DFT results

| Crystal | Symmetry | Functional | Result |
|---|---|---|---|
| Ga7Zn3 | C2/m, monoclinic | r²SCAN | formation energy relative to the convex hull 125 meV/atom; cohesive energy of the solid 2.30 eV/atom; electronic DOS g(E_F) 0.34 per eV per atom; γ_band 8.1 mJ/(mol K²); volumetric mass density 6.59 g/cm3 |
| NiLiAsO4 | Imma, orthorhombic | harmonic phonons (r2SCAN+U, with PBEsol+U's Born charges) | r2SCAN+U top-to-bottom frequency ratio of the first phonon gap (1 if gapless) 1.28; vibrational zero-point energy at the r2SCAN+U level 75.6 meV/atom; lattice vibrational entropy at 298 K from r²SCAN+U harmonic phonons 110.6 J/(mol K); vibrational heat capacity C_v at 298 K from r2SCAN+U harmonic phonons 126.0 J/(mol K) |